Calculated properties

According to DFT-HSE06, 2Ha-tantalum(IV) selenide has a largest absolute integrated magnetization in any Ta atomic sphere of 0.45 μ_B. At the r²SCAN+rVV10 with HSE06 band edges level, I4/mmm MoSi2(001) on P63mc GaN(10-10) (remark: this method failed a lab check: a barrier's change between two metals on one substrate) shows a φBn of 0.864 eV and a φBp of 2.34 eV. According to DFT-r2SCAN, tetragonal Cu2Zr2Mg in P4/mbm has a colour parameter L* of 78, a redness (a*) of 2, a CIELAB b* of 1 and a CIELAB chroma C* of 2. At the r²SCAN+U level, MnFeV4O12 in C2 shows a calculated lowest direct bandgap of 1.43 eV.